Compound, Functional, Remark, Result
"Fm-3m Al(110) on Pm-3m Ca3PN(110), fit 2", r²SCAN+rVV10, this method failed a lab check: work of separation, work of separation 1.72 J/m²
SiGe(110)/NaO(10-10) interface, r²SCAN+rVV10, -, work of separation 2.03 J/m²; shortest distance across 1.63 Å; interface dipole 2.72 eV
P63/mmc Cr2AlC(0001) on P63/mmc Zr2InN(0001), r²SCAN+rVV10, -, work of separation 4.91 J/m²; shortest distance across 2.65 Å; contact potential 0.12 eV
ZrN(100)/NiSb(10-10) interface, r²SCAN+rVV10, -, work of separation 1.49 J/m²; shortest distance across 2.89 Å; contact potential -2.59 eV
"AgI(110)/Ba5Sb4(201) interface, coincidence cell 2", r²SCAN+rVV10, -, work of separation 1.09 J/m²; shortest distance across 2.63 Å; interface dipole 1.47 eV
RuO2(110)/CsHgF3(100) interface, r²SCAN+rVV10, this method failed a lab check: work of separation, work of separation 1.25 J/m²
CaMg2N2(0001)/CuBSe2(110) interface, r²SCAN+rVV10, -, work of separation 0.411 J/m²; shortest distance across 2.84 Å; interface dipole -0.879 eV
"GaAs(110)/orthorhombic BaTiO3(010) interface, coincidence cell 3", r²SCAN+rVV10, -, work of separation 0.614 J/m²; shortest distance across 1.80 Å; interface dipole 0.444 eV
Te2SO7(010)/CdZnTe2(001) [zincblende (100)] interface, r²SCAN+rVV10, -, work of separation 0.18 J/m²; shortest distance across 2.68 Å; interface dipole -0.38 eV
I-42d AgInS2(110) on F-43m AlAs(110), r²SCAN+rVV10, -, work of separation 1.60 J/m²; shortest distance across 2.27 Å; interface dipole 0.05 eV
Y2C(10-14)/AlGaN2(010) [wurtzite (10-10)] interface, r²SCAN+rVV10, this method failed a lab check: work of separation, work of separation 2.13 J/m²
Au(110)/Bi2S3(100) interface, r²SCAN+rVV10, this method failed a lab check: work of separation, work of separation 0.781 J/m²
Cu2ZnSiS4(010)/PbF2(111) interface, r²SCAN+rVV10, -, work of separation 0.470 J/m²; shortest distance across 2.04 Å; interface dipole 0.0818 eV
NbC(100)/WN(10-10) interface, r²SCAN+rVV10, -, work of separation 1.10 J/m²; shortest distance across 2.47 Å; contact potential -1.30 eV
RbI(110)/Rb2ZnCl4(010) interface, r²SCAN+rVV10, -, work of separation 0.303 J/m²; shortest distance across 3.18 Å; interface dipole -0.104 eV
GeSe(001)/AlSb(110) interface, r²SCAN+rVV10, -, work of separation 0.45 J/m²; shortest distance across 2.53 Å; interface dipole -0.29 eV